DFT results

Compound & Symmetry & Functional & Result \\
\hline
rhombohedral ZnHgTe2 & R3m & Stillinger-Weber (force field) & volume of the unit cell (hexagonal axes) 370.6 Å³; number of formula units Z 3 \\
trigonal Al2Ga4PSb5 & P3m1 & TPSSh & volume of the conventional unit cell 330.5 Å³; number of formula units Z 1 \\
rhombohedral MgBaTe2 & R-3m & optB88-vdW & volume of the unit cell (hexagonal axes, Z = 3) 415.5 Å³; volume per atom 34.62 Å³ \\
trigonal Sn2Re2S7Se & P3m1 & rVV10 & unit-cell volume (12 atoms) 257.3 Å³ \\
monoclinic HgCu2GeTeSe3 & Cm & DFT (r2SCAN) & cell volume V 392.5 Å³; number of atoms in the cell 16 \\
rhombohedral SnLi2TeO6 & R3 & MACE-MPA-0+D3(BJ) (machine-learned potential) & volume of the unit cell (hexagonal axes) 314.8 Å³; number of formula units Z 3; volume per atom 10.49 Å³ \\
orthorhombic IO2F (iodyl fluoride) & Pca21 & r²SCAN+D4 & cell volume V 259.2 Å³; number of formula units Z 4 \\
tetragonal W4Sn3MnCu24S32 & I-42m & DFT (r2SCAN) & unit-cell volume (Z = 2) 2381 Å³ \\
monoclinic Ga2InSc3N6 & C2/m & DFT (PBE) & cell volume (Z = 2) 270.5 Å³ \\
Ga2Al3PSb4 & R3m & DFT (LDA) & unit cell volume (hexagonal axes) 802.0 Å³; number of formula units Z 3; volume per atom 26.73 Å³ \\
Fe2IrPtNi4 & Pmm2 & PET-OMat-S (machine-learned potential) & unit-cell volume (Z = 1) 97.86 Å³ \\
MgZnF4 & Cmmm & SevenNet-0 (machine-learned potential) & cell volume 141.3 Å³; number of formula units Z 2 \\
tetragonal RhMg2Ge2 & P4/mbm & DFT (r2SCAN) & unit cell volume (10 atoms) 170.6 Å³; volume per atom 17.06 Å³ \\
perovskite RuYO3 & - & r²SCANh & conventional cell volume (20 atoms) 227.6 Å³ \\
hexagonal Al3Ta3C5 & P63/mmc & DFT (PBEsol) & volume of the conventional unit cell (Z = 2) 243.0 Å³; volume per atom 11.05 Å³ \\
TaVSe5 & I4mm & DFT (PBEsol) & conventional cell volume 505.6 Å³; number of formula units Z 2 \\
orthorhombic Ga2InN3 & C222 & GFN1-xTB (tight binding) & unit-cell volume 339.3 Å³; number of formula units Z 4 \\
chalcopyrite silver aluminum selenide & - & DFT (LDA) & unit cell volume (16 atoms) 375.7 Å³ \\
monoclinic CuCo3P4O16 & Pm & DFT (r2SCAN) & cell volume 271.9 Å³; number of atoms in the cell 24; volume per atom 11.33 Å³ \\
hexagonal Zr5CSb3 & P63/mcm & DFT (r2SCAN) & unit cell volume (Z = 2) 359.3 Å³; volume per atom 19.96 Å³ \\
cubic Zn2IrTa & F-43m & r²SCAN+SOC & cell volume V 236.1 Å³; number of formula units Z 4 \\
As4SeO7 & P-1 & MACE-MPA-0+D3(BJ) (machine-learned potential) & cell volume 407.9 Å³; number of formula units Z 2 \\
Zn5S3Te2 & R3m & DFT (LDA) & cell volume (hexagonal axes, 30 atoms) 660.0 Å³ \\
perovskite RbMnF3 & Pm-3m & r²SCAN+U & volume of the conventional unit cell (5 atoms) 76.40 Å³; volume per atom 15.28 Å³ \\